Co1 Pd1 Sb2 (P-3m1), (10-10) surface, outermost layer Sb, subsurface CoPd | r²SCAN | electron work function 4.78 eV